DFT results

Q: What does r2SCAN with HSE06 band edges give for an Al interstitial (Al_i) in Ba3Al2F12 (barium aluminum fluoride) (Pnnm)?
A: The 0–0 transition energy for hole capture starting from charge state +2 is 5.13 eV, the relaxation energy for hole capture in charge state +2 is 2.55 eV, the emission maximum assuming radiative hole capture by a center of charge +2 is 2.57 eV and the full width at half maximum of the emission band at 300 K for hole capture at charge +2 is 0.95 eV.

Q: What does r2SCAN meta-GGA give for Y2NiCu3Ga4 intermetallic (P-4m2)?
A: The rigidity modulus is 43.6 GPa, the Young's modulus (Y) is 115 GPa, the negative ratio of transverse to axial strain is 0.32, the density ρ is 7.07 g/cm³, the bulk modulus B is 108 GPa and the universal anisotropy index (5G_V/GR + KV/KR − 6) is 0.23.

Task: estimate the DFT (PBEsol) result for YHf4Mn5 intermetallic (P4/mmm).
Answer: average volume per atom 16 Å³ per atom

Q: What does evGW0@r2SCAN give for rocksalt potassium bromide (Fm-3m) (+1.5% uniaxial strain along [111])?
A: The computed minimum direct energy gap is 7.716 eV.
In experiments on unstrained KBr (Fm-3m), the band gap is 7.4 eV.

Q: What does r2SCAN meta-GGA give for LaCo6As4 (lanthanum cobalt arsenide) (P-6m2)?
A: The rigidity modulus is 76.1 GPa, the Young's modulus (Y) is 184 GPa, the negative ratio of transverse to axial strain is 0.21, the density ρ is 8.50 g/cm³, the bulk modulus B is 103 GPa and the universal anisotropy index (5G_V/GR + KV/KR − 6) is 0.11.

Q: What does vdW-DF-C09 give for NbPSi (P4/nmm) (+4.5% shear strain between [001] and [110])?
A: The average DOS within approximately ±0.2 eV of the Fermi level is 0.189 states/eV per atom, the ΔE vs. the undeformed cell is 5.268 meV per atom and the shearing stress is 3.154 GPa.

Q: What does r2SCAN+rVV10 give for BaAg2AuBr8 (barium silver gold bromide) (P-1)?
A: The density of states at the Fermi energy is 0.29 per eV per atom.

Q: What does r2SCAN+rVV10 give for ZrSnW3N6 (P-3)?
A: The magnetization M is 0.0 μB per atom.

Task: estimate the r2SCAN meta-GGA result for Hf2TiC2 (hafnium titanium carbide) (C2/m).
Answer: imaginary part of the interband dielectric function at 0.5 eV 32, imaginary part of the interband dielectric function at 0.75 eV 30, imaginary part of the interband dielectric function at 1 eV 25, imaginary part of the interband dielectric function at 1.25 eV 24, imaginary part of the interband dielectric function at 1.5 eV 20 and imaginary part of the interband dielectric function at 2 eV 12

Task: estimate the DFT (PBEsol) result for CdHfO3 (R-3) (+2.4% biaxial strain in the (10-10) plane).
Answer: computed minimum direct energy gap 2.884 eV

Task: estimate the r2SCAN meta-GGA result for Sc2MgHfN (P4/mmm).
Answer: average Sc Bader charge 1.17 e, average Mg Bader charge 0.96 e, average Hf Bader charge -1.16 e and average N Bader charge -2.14 e

Q: What does r2SCAN meta-GGA give for La2SnO5 (lanthanum tin oxide) (P21/c)?
A: The magnetization M is 0.0 μB per atom.

Q: What does r2SCAN meta-GGA give for As4P3SY8 (R-3m)?
A: The mean imaginary part of the interband dielectric function from 800 to 2500 nm is 1.0.

Task: estimate the r2SCAN+rVV10 result for Rb3CaHg2Cl9 (P-3m1).
Answer: nearest-neighbour Hg–Cl distance 2.63 angstrom, nearest-neighbour Ca–Cl distance 2.66 angstrom and nearest-neighbour Rb–Cl distance 3.68 angstrom

Task: estimate the r2SCAN meta-GGA result for Cu substituting for Co (Cu_Co) (16-fold site) in ZrCo5 intermetallic (F-43m) (1 in 20).
Answer: average DOS within approximately ±0.4 eV of the Fermi level 0.994 states/eV per atom, spin polarisation of the electronic states near the Fermi level -61.15 %, net μ_spin per cell 28.04 μB and largest atomic spin magnetic moment 1.893 μB

Q: What does r2SCAN meta-GGA give for LaNi4Zn8 (I4/mmm)?
A: The real part of the dielectric constant at a wavelength of 633 nm is -3.0 and the imaginary part of the relative permittivity at 633 nm is 19.

Q: What does r2SCAN meta-GGA give for Sr2Hf3O8 (C2/m) (at 300 K)?
A: The lattice thermal conductivity along the a axis within a single 100 nm grain is 2.9 W m⁻¹ K⁻¹, the lattice contribution to the thermal conductivity along b within one grain of size 100 nm is 4.3 W m⁻¹ K⁻¹ and the phonon thermal conductivity in the c direction inside one 100 nm grain is 4.8 W m⁻¹ K⁻¹.

Task: estimate the r2SCAN meta-GGA result for BaZnGaAl2 intermetallic (I4mm).
Answer: reflectance at a wavelength of 450 nm 56 %, reflectance at a wavelength of 550 nm 58 %, reflectance at a wavelength of 633 nm 55 % and reflectance at a wavelength of 650 nm 54 %

Task: estimate the HSE06 + spin-orbit coupling result for conduction-band electrons in MgZn2Se3 (magnesium zinc selenide) (Cc).
Answer: thermoelectric power at 600 K and a carrier density of 1e+18 cm⁻³ -351 uV/K, thermoelectric power at 600 K and a carrier density of 1e+19 cm⁻³ -168 uV/K and thermoelectric power at 600 K and a carrier density of 1e+20 cm⁻³ -50 uV/K

Q: What does r2SCAN meta-GGA give for Ni9Al2Sn intermetallic (P4/mmm)?
A: The magnetization M is 0.2 μB per atom.

Q: What does r2SCAN meta-GGA give for Sc5Co2Ag (Fmmm)?
A: The lattice parameter along the a axis is 10.05 angstrom, the b is 10.05 angstrom and the c-axis length is 12.07 angstrom.

Q: What does r2SCAN meta-GGA give for RaReH9 (radium rhenium hydride) (P63/mmc)?
A: The computed lowest direct bandgap is 4.61 eV and the computed band gap including spin-orbit coupling is 4.36 eV.

Task: estimate the r2SCAN + spin-orbit coupling result for FHgNaO4S (C2/c).
Answer: VB spin splitting 0.00 meV, valence-band linear Rashba/Dresselhaus spin-splitting coefficient 0.00 eV Å, conduction band spin-splitting energy 0.00 meV and CB spin-splitting coefficient α 0.00 eV Å

Q: What does r2SCAN+U give for TiV2O4 (titanium vanadium oxide) (Cm)?
A: The density ρ is 4.58 g/cm³ and the decomposition energy (negative if stable) is 45 meV per atom.

Q: What does PBE0 give for a Ca–Ca defect pair (Ca_Hf–Ca_Hf) in monoclinic hafnium oxide (remark: the host may rearrange around Ca_Hf–Ca_Hf(0); the host may rearrange around Ca_Hf(0))?
A: The E_bind ((Ca_Hf–Ca_Hf) (q = 0) formed from Ca_Hf (q = 0) + Ca_Hf (q = 0), > 0 is attractive) is 0.36 eV.

Q: What does HSE06 hybrid DFT give for Ti6PdPt intermetallic (Pm-3) (+2.25% biaxial strain in the (110) plane, other dimensions held) (remark: without LO-TO splitting)?
A: The highest-frequency Γ mode without LO–TO splitting is 287 1/cm.

Q: What does HSE06 hybrid DFT give for a Cl–Y defect pair (Cl_O–Y_Zr) in monoclinic zirconia?
A: The acceptor ionization energy (0/−1) is 4.94 eV and the (0/−1) thermodynamic transition level below the conduction band edge is 0.27 eV.

Q: What does r2SCAN+rVV10 give for Ag2HgSn2Br6 (silver mercury tin bromide) (P-1)?
A: The 4d-projected electron count per Ag site in the occupied bands is 9.9, the occupied Ag 4d band center relative to the valence band maximum is -2.75 eV, the 5d-projected electron count per Hg site in the occupied bands is 10, the occupied Hg 5d band center relative to the valence band maximum is -5.47 eV, the 5s-projected electron count per Sn site in the occupied bands is 1.9 and the occupied Sn 5s band center relative to the valence band maximum is -5.37 eV.

Q: What does r2SCAN+rVV10 give for SrH2(100) (Pnma) on TlAgTe(100) (Pnma)?
A: The work per unit area to separate the interface into two free surfaces is 0.552 J m-2, the shortest interfacial contact distance is 1.79 angstrom and the interfacial dipole shift is -0.148 eV.

Q: What does r2SCAN meta-GGA give for LaYIr2Ge4 (lanthanum yttrium iridium germanide) (Immm)?
A: The lanthanum electric field gradient (Vzz) is 8.93 ×10²¹ V/m², the asymmetry parameter of the electric field gradient at La is 0.76, the absolute value of the nuclear quadrupole coupling constant of lanthanum is 44.5 MHz, the frequency of the uppermost La NQR line is 8.95 MHz, the yttrium electric field gradient (Vzz) is -3.11 ×10²¹ V/m² and the asymmetry parameter of the electric field gradient at Y is 0.04.

Q: What does r2SCAN meta-GGA give for Cs2AgPdF6 (Fm-3m)?
A: The density of states at the Fermi energy is 0.15 per eV per atom.

Q: What does r2SCAN+U give for Mg14ZnFeO16 (Pmmm) (remark: without LO-TO splitting)?
A: The highest-frequency Γ mode without LO–TO splitting is 627 1/cm.